First-principles data

## Ba₈K₈Nb₈PoS₃₁ [Pm]
HSEsol results
volume of the conventional unit cell (56 atoms): 1593 Å³
volume per atom: 28.44 Å³

## O₂SbSm₂ [I4/mmm]
HSE06 hybrid DFT results
volume of the conventional unit cell (10 atoms): 207.8 Å³
volume per atom: 20.78 Å³

## Al₃InNSb₃ [Pmm2]
DFT (PBEsol) results
volume of the conventional unit cell: 189.9 Å³
number of formula units Z: 1
volume per atom: 23.74 Å³

## He [Pm3̄n]
r2SCAN+D3(BJ) results
remark: doubtful: two programs disagree under rVV10
volume of the conventional unit cell: 350.5 Å³
number of atoms in the cell: 8

## Br₂ClP [Pnma]
r2SCAN+D4 results
volume of the conventional unit cell (16 atoms): 504.8 Å³

## tetragonal Cl₆K₂Sn
r2SCAN meta-GGA results
volume of the conventional unit cell (18 atoms): 501.7 Å³

## S₂Sn [P4₂/nmc]
rev-vdW-DF2 results
volume of the conventional unit cell (6 atoms): 154.5 Å³

## LiInSi2O6 [C2/c]
DFT (PBEsol) results
volume of the conventional unit cell (40 atoms): 453.6 Å³
volume per atom: 11.34 Å³

## Co₃RuSi₄ [R3]
DFT (PBEsol) results
volume of the conventional unit cell (hexagonal axes): 269.7 Å³
number of formula units Z: 3

## GaLa₅Zn₄ [P4/mmm]
r2SCAN meta-GGA results
volume of the conventional unit cell: 265.6 Å³
number of atoms in the cell: 10

## GaInAsSb [P3m1]
MACE-MPA-0 (machine-learned potential) results
volume of the conventional unit cell: 119.2 Å³
number of formula units Z: 1

## Ru₃W [Pm3̄m]
HSE03 results
volume of the conventional unit cell (4 atoms): 55.51 Å³
volume per atom: 13.88 Å³

## Ga₃In₃S₃Se₂Te [P31m]
r2SCAN+D3(BJ) results
volume of the conventional unit cell: 318.1 Å³
number of formula units Z: 1

## B2PAs [I-42d]
PBEsol+D3(BJ) results
volume of the conventional unit cell: 196.4 Å³
number of formula units Z: 4

## CsRbMn2Cl6 [P63/mmc]
r2SCAN+U+rVV10 results
volume of the conventional unit cell: 2136 Å³
number of formula units Z: 8

## S₃SnSr [P6₃mc]
r2SCAN meta-GGA results
volume of the conventional unit cell (Z = 2): 260.1 Å³
volume per atom: 26.01 Å³